Calculated properties

Hf6CuGa2 [P-62m] was studied in r²SCAN, where its formation energy from the elements equals -0.33 eV atom⁻¹.